DFT results

We ran GGA-PBEsol on Al5CuTi2 [P4/mmm] and found that its unit cell volume is 118.6 Å³, its number of atoms in the cell is 8 and its volume per atom is 14.83 Å³. When Mo3NbSe7Te [P3m1] is calculated with GFN1-xTB (tight binding), the unit cell volume is 231.1 Å³ and the number of formula units Z is 1.